DFT results

Q: What does r2SCAN+rVV10 give for Ni1 Ta4 Te4 (P4/m)?
A: The unit cell volume is 520.2 Å³ and the number of atoms in the cell is 18.

Task: estimate the GGA-PBEsol result for ZrTiGe (P-62m).
Answer: unit cell volume (Z = 3) 163.5 Å³